formula, space group, method, result
Nb4InB2S, "P-6m2, hexagonal", r2SCAN, CIE L* 74; redness (a*) 2; color parameter b* -1; chroma in the CIE L*a*b* colour space 2
Fe2RhCu, "I4/mmm, tetragonal", HSE06, calculated band gap E_g 0.0 eV